First-principles data

formula & space group & theory & remark & net magnetic moment [μB/formula unit] \\
\hline
NaNdSe$_{2}$ & R$\bar{3}$m & HSE06 & other calculations of this phase find no net moment & 3.0 \\